Computed values

At the r2SCAN level, tetragonal TaRh2Cu [No. 123] shows a rigidity modulus of 112 GPa, an elastic modulus of 292 GPa, a Poisson coefficient of 0.31, a ρ_calc of 13.3 g/cm³, a B of 250 GPa and an elastic anisotropy index Aᵁ of 0.51.
At the r2SCAN+rVV10 level, orthorhombic Nb3S4 [No. 58] shows a rigidity modulus of 82 GPa and an elastic modulus of 201 GPa.
According to r2SCAN+rVV10, triclinic C16H22CdN4O8 [No. 2] has a rigidity modulus of 9.1 GPa, an elastic modulus of 24.3 GPa, a Poisson coefficient of 0.34, a ρ_calc of 1.82 g/cm³, a B of 23.2 GPa and an elastic anisotropy index Aᵁ of 4.6.
According to r2SCAN, orthorhombic LaAgSi2 [No. 63] has a rigidity modulus of 57.5 GPa, an elastic modulus of 143 GPa, a Poisson coefficient of 0.24, a ρ_calc of 6.14 g/cm³, a B of 92.0 GPa and an elastic anisotropy index Aᵁ of 0.17.